First-principles data

compound; space group; method; bulk modulus K calculated with AFQMC [GPa]; V_AFQMC [Å^3/atom]; volume correction ΔV/V from AFQMC [%]
Cu2B2SeS3; C2; AFQMC on the volume (with the RPA's size correction); 124.6; 14.66; -0.4